Ca3Ni4P4 (Immm) was studied in r2SCAN meta-GGA, where its shear modulus equals 59.3 GPa, its Young's modulus equals 150 GPa, its Poisson ratio equals 0.27, its density equals 4.56 g/cm³, its hydrostatic bulk modulus equals 106 GPa and its universal anisotropy index equals 0.22.

La4MgZn5 (P4/mmm) was studied in r2SCAN meta-GGA, where its shear modulus equals 21.0 GPa, its Young's modulus equals 55.1 GPa, its Poisson ratio equals 0.31, its density equals 6.08 g/cm³, its hydrostatic bulk modulus equals 48.7 GPa and its universal anisotropy index equals 0.75.

HfZrCu2Ge4 (P4mm) was studied in r2SCAN meta-GGA, where its shear modulus equals 78.5 GPa, its Young's modulus equals 196 GPa, its Poisson ratio equals 0.25, its density equals 8.74 g/cm³, its hydrostatic bulk modulus equals 128 GPa and its universal anisotropy index equals 0.31.

Ta3Au2C2 (P-3m1) was studied in r2SCAN meta-GGA, where its shear modulus equals 64 GPa and its Young's modulus equals 175 GPa.

Within r2SCAN meta-GGA, ScNiIr (Imma) is found to have a shear modulus of 79.9 GPa, a Young's modulus of 211 GPa, a Poisson ratio of 0.32, a density of 11 g/cm³, a hydrostatic bulk modulus of 197 GPa and a universal anisotropy index of 0.33.

Ca2BiCrO6 (Cmc21) was studied in r2SCAN meta-GGA, where its shear modulus equals 33 GPa and its Young's modulus equals 86 GPa.

Within r2SCAN meta-GGA, Sc4AgInGa2 (R-3m) is found to have a shear modulus of 32.5 GPa, a Young's modulus of 86.2 GPa, a Poisson ratio of 0.33, a density of 5.63 g/cm³, a hydrostatic bulk modulus of 82.1 GPa and a universal anisotropy index of 4.2.

Mo6Cr7 (R-3m) was studied in r2SCAN meta-GGA, where its shear modulus equals 77.5 GPa, its Young's modulus equals 212 GPa, its Poisson ratio equals 0.37, its density equals 8.91 g/cm³, its hydrostatic bulk modulus equals 272 GPa and its universal anisotropy index equals 0.51.